Calculated properties

r2SCAN shifted to the HSE06 gap run on monoclinic GaSnIrS2 in #8 finished: zero-frequency electronic refractive index = 3.26, high-frequency dielectric constant ε_∞ = 10.6, n(589 nm) = 3.83, Δn(λ → ∞) = 0.185, double refraction for 589 nm light = 0.312, direct absorption edge (α = 1 μm⁻¹) = 1.51 eV
r2SCAN shifted to the HSE06 gap run on tetragonal Na2LiAsS4 in #121 finished: zero-frequency electronic refractive index = 2.17, high-frequency dielectric constant ε_∞ = 4.71, n(589 nm) = 2.26, Δn(λ → ∞) = 0.077, double refraction for 589 nm light = 0.095, direct absorption edge (α = 1 μm⁻¹) = 3.51 eV
r2SCAN+rVV10 shifted to the HSE06 gap run on monoclinic C14S4F8 in #14 finished: zero-frequency electronic refractive index = 1.91, high-frequency dielectric constant ε_∞ = 3.66, n(589 nm) = 1.99, Δn(λ → ∞) = 0.378, double refraction for 589 nm light = 0.430, Abbe's number = 16
r2SCAN+rVV10 shifted to the HSE06 gap run on NaGaTe2 in I4/mcm finished: zero-frequency electronic refractive index = 2.89, high-frequency dielectric constant ε_∞ = 8.34, n(589 nm) = 3.44, Δn(λ → ∞) = 0.334, double refraction for 589 nm light = 0.362, direct absorption edge (α = 1 μm⁻¹) = 2.18 eV
r2SCAN shifted to the HSE06 gap run on tetragonal LiCdPS4 in #82 finished: zero-frequency electronic refractive index = 2.12, high-frequency dielectric constant ε_∞ = 4.49, n(589 nm) = 2.19, Δn(λ → ∞) = 0.070, double refraction for 589 nm light = 0.072, Abbe's number = 21
r2SCAN shifted to the HSE06 gap run on AmCm(PO4)2 in I-4m2 finished: zero-frequency electronic refractive index = 1.75, high-frequency dielectric constant ε_∞ = 3.07, n(589 nm) = 1.77, Δn(λ → ∞) = 0.066, double refraction for 589 nm light = 0.069, Abbe's number = 59
r2SCAN+rVV10 shifted to the HSE06 gap run on orthorhombic CsI3 in #62 finished: zero-frequency electronic refractive index = 2.27, high-frequency dielectric constant ε_∞ = 5.14, n(589 nm) = 2.57, Δn(λ → ∞) = 0.773, double refraction for 589 nm light = 1.179, Abbe's number = 4.0
r2SCAN shifted to the HSE06 gap run on RbPb2PuO6 in R3 finished: zero-frequency electronic refractive index = 2.33, high-frequency dielectric constant ε_∞ = 5.41, n(589 nm) = 2.57, Δn(λ → ∞) = 0.162, double refraction for 589 nm light = 0.271, direct absorption edge (α = 1 μm⁻¹) = 2.51 eV
r2SCAN shifted to the HSE06 gap run on rhombohedral NaCd4P3 in #166 finished: zero-frequency electronic refractive index = 3.34, high-frequency dielectric constant ε_∞ = 11.1, n(589 nm) = 4.21, Δn(λ → ∞) = 0.253, double refraction for 589 nm light = 0.029, direct absorption edge (α = 1 μm⁻¹) = 0.74 eV
r2SCAN shifted to the HSE06 gap run on orthorhombic HgAlF5 in #71 finished: zero-frequency electronic refractive index = 1.49, high-frequency dielectric constant ε_∞ = 2.23, n(589 nm) = 1.50, Δn(λ → ∞) = 0.022, double refraction for 589 nm light = 0.024, Abbe's number = 62
r2SCAN+rVV10 shifted to the HSE06 gap run on tetragonal Zn4MnTe4Se in #82 finished: zero-frequency electronic refractive index = 2.67, high-frequency dielectric constant ε_∞ = 7.11, n(589 nm) = 2.93, Δn(λ → ∞) = 0.001, double refraction for 589 nm light = 0.006, direct absorption edge (α = 1 μm⁻¹) = 2.47 eV
r2SCAN+rVV10 shifted to the HSE06 gap run on triclinic C10H17N7O2 in #2 finished: zero-frequency electronic refractive index = 1.78, high-frequency dielectric constant ε_∞ = 3.17, n(589 nm) = 1.87, Δn(λ → ∞) = 0.489, double refraction for 589 nm light = 0.635, Abbe's number = 7.8
r2SCAN shifted to the HSE06 gap run on cubic MgCr2S4 in #227 finished: zero-frequency electronic refractive index = 2.55, high-frequency dielectric constant ε_∞ = 6.51, n(589 nm) = 2.74, direct absorption edge (α = 1 μm⁻¹) = 2.89 eV, calculated blueshift of the absorption onset from the bandgap = 0.49 eV, direct absorption edge (α = 10 μm⁻¹) = 3.24 eV
r2SCAN shifted to the HSE06 gap run on CeYO2S in P3m1 finished: zero-frequency electronic refractive index = 2.13, high-frequency dielectric constant ε_∞ = 4.53, n(589 nm) = 2.22, Δn(λ → ∞) = 0.023, double refraction for 589 nm light = 0.060, direct absorption edge (α = 1 μm⁻¹) = 2.70 eV
r2SCAN+rVV10 shifted to the HSE06 gap run on monoclinic Na3PaGe2Te6 in #12 finished: zero-frequency electronic refractive index = 3.18, high-frequency dielectric constant ε_∞ = 10.1, n(589 nm) = 4.33, Δn(λ → ∞) = 0.547, double refraction for 589 nm light = 1.562, direct absorption edge (α = 1 μm⁻¹) = 1.89 eV
r2SCAN+rVV10 shifted to the HSE06 gap run on orthorhombic Rb3PaTe4 in #65 finished: zero-frequency electronic refractive index = 2.35, high-frequency dielectric constant ε_∞ = 5.50, n(589 nm) = 2.85, Δn(λ → ∞) = 0.259, double refraction for 589 nm light = 0.697, direct absorption edge (α = 1 μm⁻¹) = 1.93 eV
r2SCAN+U+rVV10 shifted to the HSE06 gap run on monoclinic MnTcCl6 in #5 finished: zero-frequency electronic refractive index = 2.06, high-frequency dielectric constant ε_∞ = 4.24, n(589 nm) = 2.20, Δn(λ → ∞) = 0.079, double refraction for 589 nm light = 0.148, direct absorption edge (α = 1 μm⁻¹) = 2.61 eV
r2SCAN+U shifted to the HSE06 gap run on monoclinic LiCaCoF6 in #15 finished: zero-frequency electronic refractive index = 1.51, high-frequency dielectric constant ε_∞ = 2.27, n(589 nm) = 1.52, Δn(λ → ∞) = 0.027, double refraction for 589 nm light = 0.030, Abbe's number = 38
r2SCAN+rVV10 shifted to the HSE06 gap run on triclinic C8H6ClN3O in #2 finished: zero-frequency electronic refractive index = 1.82, high-frequency dielectric constant ε_∞ = 3.31, n(589 nm) = 1.87, Δn(λ → ∞) = 0.531, double refraction for 589 nm light = 0.606, Abbe's number = 21
r2SCAN shifted to the HSE06 gap run on Sr6PaO8 in Fm-3m finished: zero-frequency electronic refractive index = 2.01, high-frequency dielectric constant ε_∞ = 4.04, n(589 nm) = 1.80, direct absorption edge (α = 1 μm⁻¹) = 1.15 eV, calculated blueshift of the absorption onset from the bandgap = 0.00 eV, direct absorption edge (α = 10 μm⁻¹) = 5.73 eV
r2SCAN+U+rVV10 shifted to the HSE06 gap run on MnSb2F12 in P-1 finished: zero-frequency electronic refractive index = 1.49, high-frequency dielectric constant ε_∞ = 2.22, n(589 nm) = 1.50, Δn(λ → ∞) = 0.003, double refraction for 589 nm light = 0.003, Abbe's number = 61
r2SCAN+U shifted to the HSE06 gap run on rhombohedral Co2FeSnO6 in #146 finished: zero-frequency electronic refractive index = 2.27, high-frequency dielectric constant ε_∞ = 5.14, n(589 nm) = 2.38, Δn(λ → ∞) = 0.043, double refraction for 589 nm light = 0.050, Abbe's number = 13
r2SCAN shifted to the HSE06 gap run on phase III KNO3 finished: zero-frequency electronic refractive index = 1.54, high-frequency dielectric constant ε_∞ = 2.37, n(589 nm) = 1.56, Δn(λ → ∞) = 0.260, double refraction for 589 nm light = 0.279, Abbe's number = 43 [experimental value: KNO3 (Pnma): refractive index 1.335 (at 589 nm, lower of two listed indices); KNO3 (orthorhombic nitre, Pnma): size of the birefringence 0.17 (at 589 nm)]
r2SCAN shifted to the HSE06 gap run on orthorhombic TbPS in #62 finished: zero-frequency electronic refractive index = 3.21, high-frequency dielectric constant ε_∞ = 10.3, n(589 nm) = 3.59, Δn(λ → ∞) = 0.329, double refraction for 589 nm light = 0.663, direct absorption edge (α = 1 μm⁻¹) = 1.51 eV
r2SCAN+U+rVV10 shifted to the HSE06 gap run on KNiAsCl6 in P312 finished: zero-frequency electronic refractive index = 1.93, high-frequency dielectric constant ε_∞ = 3.74, n(589 nm) = 2.00, Δn(λ → ∞) = 0.053, double refraction for 589 nm light = 0.062, Abbe's number = 19
r2SCAN+rVV10 shifted to the HSE06 gap run on monoclinic C6H16Cl4CoN2 in #15 finished: zero-frequency electronic refractive index = 1.59, high-frequency dielectric constant ε_∞ = 2.53, n(589 nm) = 1.61, Δn(λ → ∞) = 0.017, double refraction for 589 nm light = 0.018, Abbe's number = 65
r2SCAN shifted to the HSE06 gap run on monoclinic NaSr2PuO6 in #14 finished: zero-frequency electronic refractive index = 2.04, high-frequency dielectric constant ε_∞ = 4.14, n(589 nm) = 2.12, Δn(λ → ∞) = 0.019, double refraction for 589 nm light = 0.022, Abbe's number = 16
r2SCAN+rVV10 shifted to the HSE06 gap run on orthorhombic Ag2HgSCl2 in #36 finished: zero-frequency electronic refractive index = 2.19, high-frequency dielectric constant ε_∞ = 4.79, n(589 nm) = 2.28, Δn(λ → ∞) = 0.035, double refraction for 589 nm light = 0.043, direct absorption edge (α = 1 μm⁻¹) = 3.00 eV
r2SCAN+rVV10 shifted to the HSE06 gap run on Ca(BF4)2 in R-3 finished: zero-frequency electronic refractive index = 1.39, high-frequency dielectric constant ε_∞ = 1.92, n(589 nm) = 1.39, Δn(λ → ∞) = 0.003, double refraction for 589 nm light = 0.003, Abbe's number = 150 [experimental value: Ca(BF4)2 (Pbca): refractive index 1.36 (single crystal, at 589 nm, middle principal value), size of the birefringence 0.002 (single crystal, at 589 nm)]
r2SCAN+rVV10 shifted to the HSE06 gap run on monoclinic Cs2TaI4Cl2 in #12 finished: zero-frequency electronic refractive index = 2.02, high-frequency dielectric constant ε_∞ = 4.08, n(589 nm) = 2.10, Δn(λ → ∞) = 0.075, double refraction for 589 nm light = 0.191, direct absorption edge (α = 1 μm⁻¹) = 1.70 eV
r2SCAN+rVV10 shifted to the HSE06 gap run on C10H18O4 in P21/c finished: zero-frequency electronic refractive index = 1.58, high-frequency dielectric constant ε_∞ = 2.50, n(589 nm) = 1.59, Δn(λ → ∞) = 0.042, double refraction for 589 nm light = 0.045, Abbe's number = 69
r2SCAN+rVV10 shifted to the HSE06 gap run on Tl2TiI2Br4 in I4/mmm finished: zero-frequency electronic refractive index = 2.42, high-frequency dielectric constant ε_∞ = 5.88, n(589 nm) = 2.86, Δn(λ → ∞) = 0.072, double refraction for 589 nm light = 0.140, direct absorption edge (α = 1 μm⁻¹) = 2.22 eV